Crystal; Space group; Functional; Result
molybdenum dioxide; #62; r2SCAN+U; "average Mo Bader charge 2.35 e; average O Bader charge -1.18 e"
Zr2PtGa2; #127; r²SCAN; "average Zr Bader charge 1.47 e; average Pt Bader charge -1.71 e; average Ga Bader charge -0.62 e"
WNiRh6; #12; r²SCAN; "average W Bader charge 1.14 e; average Ni Bader charge 0.19 e; average Rh Bader charge -0.22 e"
RbPuSe4; P4/nbm; r2SCAN+rVV10; "average Rb Bader charge 0.81 e; average Pu Bader charge 1.71 e; average Se Bader charge -0.63 e"